| compound | symmetry | case | method | remark | result |
|---|---|---|---|---|---|
| B2 ZrZn | - | - | r2SCAN meta-GGA | - | unscreened intraband plasma energy 2.04 eV; energy of the lowest plasmon mode 15.21 eV; absorptance averaged over the solar spectrum in the opaque limit 45 %; luminous transmittance of a 10 nm thick film 17 %; avg. Im ε_inter for λ from 800 to 2500 nm 32 |
| Rb2Pd3HfS6 | Fmmm | - | HSE06 hybrid DFT | - | computed min. direct gap 2.30 eV; computed SOC-corrected band gap 2.19 eV; computed smallest direct gap including spin–orbit coupling (SOC) 2.30 eV |
| NiCr2S4 | C2/m | at 300 K | r2SCAN meta-GGA | - | phonon thermal conductivity in the a direction inside one 100 nm grain 3.0 W/(m·K); phonon thermal conductivity in the b direction inside one 100 nm grain 5.8 W/(m·K); intragranular κ_lat along the c axis (grain size 100 nm) 4.1 W/(m·K) |
| MgSb2 | P21/c | - | r2SCAN+rVV10 | - | computed electronic band gap 0.78 eV |
| Ba2SrMoO6 | I4/m | - | r2SCAN meta-GGA | - | E_above_hull 0.0 meV/atom; E_coh per atom 5.72 eV atom⁻¹; crystal density 5.85 g/cm^3 |
| Ga3AlSb4 | P-43m | - | HSE06+D3 | - | magnetic moment per atom 0.00 μB/atom |
| Zr5ZnAs3 | P63/mcm | - | r2SCAN meta-GGA | - | unscreened intraband plasma energy 2.82 eV; lowest bare plasma energy over all polarisations 2.61 eV; energy of the lowest plasmon mode 18.18 eV; Q_LSP (−ε′/ε″) at 633 nm 0.06; absorptance averaged over the solar spectrum in the opaque limit 43 %; luminous transmittance of a 10 nm thick film 24 % |
| CuAsO3 | R-3 | n-type carriers | HSE06 with spin–orbit coupling | - | thermoelectric power at 300 K and a carrier density of 1e+18 cm⁻³ -322 uV/K; thermoelectric power at 300 K and a carrier density of 1e+19 cm⁻³ -141 uV/K; thermoelectric power at 300 K and a carrier density of 1e+20 cm⁻³ -36 uV/K |
| non-crystalline Zr-Ti-O (cation ratio Zr:Ti = 89:11) | - | - | r2SCAN+rVV10 | a learned potential made the glass | harmonic specific heat at 100 K 0.178 kJ/(kg K); harmonic specific heat at 150 K 0.286 kJ/(kg K); harmonic specific heat at 200 K 0.370 kJ/(kg K); harmonic specific heat at 250 K 0.432 kJ/(kg K); harmonic specific heat at 300 K 0.477 kJ/(kg K); harmonic specific heat at 400 K 0.533 kJ/(kg K) |
| Ba3Al10GeO20 | C2/m | - | r2SCAN meta-GGA | - | average vibrational frequency of the barium atoms 101 cm⁻¹; average vibrational frequency of the aluminum atoms 469 cm⁻¹; average vibrational frequency of the germanium atoms 297 cm⁻¹; average vibrational frequency of the oxygen atoms 488 cm⁻¹ |
| Zr3Ti3CoSeS | P-6 | - | HSE06 hybrid DFT | - | longitudinal sound velocity vl (polycrystalline) 6.379 km s⁻¹; speed of sound (shear waves, polycrystal) 3.679 km s⁻¹; ΘD (elastic) 477.6 K |
| Pa6C5H | C2/m | - | r2SCAN meta-GGA | - | interband contribution to ε2 at 0.5 eV 22; interband contribution to ε2 at 0.75 eV 9.6; interband contribution to ε2 at 1 eV 19; interband contribution to ε2 at 1.25 eV 20; interband contribution to ε2 at 1.5 eV 23; interband contribution to ε2 at 2 eV 18 |
| Pt9AgZn2 | P4/mmm | - | r2SCAN meta-GGA | - | interband contribution to ε2 at 3 eV 11; interband contribution to ε2 at 5 eV 4.6 |
| Mg2SnO4 | Pbam | - | r2SCAN meta-GGA | - | lowest zone-center optical phonon frequency (negative if imaginary) 111.5 cm⁻¹; average κL at 300 K 10.53 W/(m·K); direction-averaged lattice contribution to the thermal conductivity at 300 K with every element isotopically pure 10.73 W/(m·K) |
| CuTi2O5 | C2/c | (510) facet, terminated by 2 O (out of Ti2O4) over O, Ti2O (out of Ti2O4) and Ti2O4, from the bulk band edges | HSE06 hybrid DFT | - | surface ionization potential 8.06 eV |
| Ti4AlSi7 | I-4m2 | - | r2SCAN meta-GGA | - | volume-normalised absorption cross-section of a small spherical particle in water over 400–700 nm 9.6 μm²/μm³; volume-normalised absorption cross-section of a small spherical particle in water over 700–1350 nm 3.7 μm²/μm³ |
| CdSO4·H2O | P21/c | Ag dopant on a Cd site (Ag_Cd) | r2SCAN with HSE06 band edges | - | (1+/0) CTL above the VBM 0.87 eV; (1+/0) CTL below the CBM 4.76 eV; (0/1-) CTL above the VBM 2.35 eV; (0/1-) CTL below the CBM 3.27 eV |
| Ti3GaH | Pm-3m | - | r2SCAN meta-GGA | - | electric field gradient (EFG) Vzz at titanium nuclei -2.77 ×10²¹ V/m²; EFG asymmetry parameter η at the Ti site 0.00; Ti quadrupolar coupling constant CQ (absolute value) 16.5 MHz; position of the highest-frequency peak in the titanium NQR spectrum 3.54 MHz; electric field gradient (EFG) Vzz at gallium nuclei 0.00 ×10²¹ V/m²; electric field gradient (EFG) Vzz at hydrogen nuclei 0.00 ×10²¹ V/m² |
| MgZnS2 | Pna21 | (320) facet | r2SCAN meta-GGA | - | surface energy σ 0.56 J/m2 |
| cubic Sc2O3 | Ia-3 | N on O's site next to Si on Sc's site | HSE06 hybrid DFT | - | M_tot (q = -2) 0 μ_B |
| Ca3V2O7 | Cm | - | r2SCAN+U | - | crystal density 4.00 g/cm^3 |
| Tl2HgBr4 | C2/m | (001) facet, 22.2 Å thin film | PET-MAD-S 1.6 (machine-learned potential) | - | surface energy σ 0.08 J/m2 |
| Fe2(SO4)3 | R-3 | - | r2SCAN+U | - | K/G 1.45; longitudinal elastic wave velocity (vl) 5.73 km s⁻¹; transverse acoustic velocity 3.44 km s⁻¹; Debye velocity 3.80 km s⁻¹; θD 482 K; lower limit of lattice thermal conductivity 1.3 W/(m·K) |
| Ba3Pt3Zn2 | Cmcm | - | r2SCAN meta-GGA | - | enthalpy of formation -0.72 eV atom⁻¹ |
| Al2In2PAsSb2 | Fmm2 | +1% uniaxial strain parallel to [100] | GGA-PBEsol | - | energy relative to the unstrained structure 0.665 meV/atom; uniaxial stress (tension positive) 0.766 GPa |
| AgGaTeS | Cc | - | r2SCAN+rVV10 and r2SCAN | - | position of the strongest infrared absorption band 335 cm⁻¹; highest infrared intensity among the vibrational modes 281 km/mol; total infrared absorption intensity 958 km/mol; highest infrared-active longitudinal optical mode frequency 364 cm⁻¹ |
| 6H-CdI2 | P3m1 | T = 300 K | r2SCAN+rVV10 | - | lattice thermal conductivity κL in the a direction 1.3 W/(m·K); lattice contribution to the b-axis thermal conductivity 1.3 W/(m·K); LTC along the c-axis 0.43 W/(m·K) |
| Ag3AsS4 | Pmn21 | - | r2SCAN meta-GGA | - | C44 11.1 GPa; C55 12.0 GPa; C66 11.5 GPa |
| Rh2Si/GaP(001) metal-semiconductor junction | - | - | r2SCAN meta-GGA | - | interfacial energy per unit area (γ_int) 0.975 J/m2 |
| 4H-SiC | - | Ga–vacancy defect pair (Ga_Si–Vac_C) | r2SCAN meta-GGA | - | (1+/0) CTL above the VBM 1.63 eV; (0/1-) CTL above the VBM 2.12 eV |
| GaAlN2 | Pmmn | at a pressure of 2 GPa | r2SCAN meta-GGA | - | lowest zone-center optical phonon frequency (negative if imaginary) 165.6 cm⁻¹; average κL at 300 K 21.39 W/(m·K); direction-averaged lattice contribution to the thermal conductivity at 300 K with every element isotopically pure 21.54 W/(m·K) |
| CaCuO2 | Cmcm | - | r2SCAN meta-GGA | - | average on-site plus induced spin moment μs per Cu 0.64 μ_B |